orthorhombic Mn5FeCo6 (Cmmm) by mBEEF → calculated band gap 0.00 eV
monoclinic Ba2VI6 (P21/c) by r²SCAN+U+rVV10 → net moment 0.33 μB/atom
orthorhombic SrTi2O5 (Cmcm), p-type transport by r²SCAN with spin–orbit coupling → Seebeck coefficient at 600 K (doping 1e+18 per cm³) 704 μV/K, Seebeck coefficient at 600 K (doping 1e+19 per cm³) 506 μV/K, Seebeck coefficient at 600 K (doping 1e+20 per cm³) 308 μV/K, Seebeck coefficient at 600 K (doping 1e+21 per cm³) 125 μV/K
InGa2 (I4/mmm) by r2SCAN → resistivity times mean free path along worst axis 8.47 ×10⁻¹⁶ Ω m²
hexagonal BaPd2Au3 (P6/mmm) by r2SCAN (remark: metallic, and in good metals electrons carry most of the heat) → bulk over shear modulus 2.69, longitudinal sound speed 3.57 km/s, transverse sound speed 1.78 km/s, mean sound speed 2.00 km/s, Debye temperature 216 K, minimum lattice thermal conductivity 0.52 W/(m K)
trigonal Ra2SrSe3 (P-3m1), selenium vacancy, site 2d at 1/3 2/3 0.85 by r²SCAN+rVV10 with HSE06 band edges (remark: further charges may be stable) → transition level above valence band (+2/+1) 1.55 eV, transition level below conduction band (+2/+1) 1.41 eV, transition level above valence band (+1/0) 2.69 eV, transition level below conduction band (+1/0) 0.27 eV
Ag(111) on a La-terminated X1 oxyorthosilicate-type La2SiO5(010) substrate by r²SCAN+rVV10 (remark: this method failed a lab check: a work of adhesion's change between two substrates) → work of separation 0.65 J/m², work of adhesion (at most twice the metal's surface energy) 0.65 J/m², contact angle 118 degrees
monoclinic YSnVS5 (P21/m) by r²SCAN+rVV10 → energy of formation -1.29 eV/atom
cubic NaSbF6 (1 0 0) (Fm-3m), atoms: as cut by r²SCAN+rVV10 → surface semilocal ionisation energy 10.61 eV, surface semilocal electron affinity 4.36 eV
monoclinic LuAu4 (C2/m) by PBEsol → calculated band gap 0.00 eV
triclinic CaFeP2O7 (P-1) by r²SCAN+U → bulk over shear modulus 2.18, longitudinal sound speed 6.12 km/s, transverse sound speed 3.26 km/s, mean sound speed 3.64 km/s, Debye temperature 480 K, minimum lattice thermal conductivity 1.4 W/(m K)
monoclinic Cs2TlInCl4 (P2/m) by r2SCAN → volume 37.6 Å³/atom
ZrVO4 (P2/c), at 300 K by r²SCAN+U → frequency below which heat is carried in 100 nm grains (50%) 126 cm-1, frequency below which heat is carried in 100 nm grains (90%) 352 cm-1
Ni5Ga3 on AlGaAs2(001) by r2SCAN → interface energy 1.18 J/m²
2H-NbTe2 (P63/mmc), free-standing 2D crystal, 1 layer by PBEsol+DMFT → largest lasting moment of a d shell in the paramagnet 0.355 μB, largest instantaneous moment of a d shell 1.761 μB, mass enhancement of the quasiparticles 1.256
monoclinic Sb2S3 (C2/m) by HSE06 with spin–orbit coupling → undoped carriers of each sign (900 K) 5.1e+15 per cm³